DFT results

1. orthorhombic ScHf (Pmmn): r²SCAN formation energy relative to the convex hull 23 meV atom⁻¹, cohesion energy 5.18 eV per atom, total density of states (TDOS) at E<sub>F</sub> 1.36 per eV per atom, γ<sub>bare</sub> 6.42 mJ/(mol K²), density 7.98 g/cm³, E<sub>form</sub> (SOC) 0.016 eV per atom
2. cubic NiRuZnGa (F-43m): r²SCAN formation energy relative to the convex hull 27 meV atom⁻¹, cohesion energy 4.10 eV per atom, total density of states (TDOS) at E<sub>F</sub> 0.37 per eV per atom, γ<sub>bare</sub> 3.44 mJ/(mol K²), density 9.71 g/cm³
3. rhombohedral V<sub>2</sub>MoN<sub>3</sub> (R32): PBEsol+DMFT electronic specific heat coefficient 7.842 mJ/(mol K²)
4. tetragonal Sc<sub>5</sub>Ag (P4/mmm): r²SCAN formation energy relative to the convex hull 50 meV atom⁻¹, cohesion energy 3.88 eV per atom, total density of states (TDOS) at E<sub>F</sub> 0.87 per eV per atom, γ<sub>bare</sub> 12.36 mJ/(mol K²), density 3.94 g/cm³